DFT results

Task: estimate the HSE result for CaAg2SiSeS3 (P1).
Answer: avg. NN distance (S) 2.127 angstrom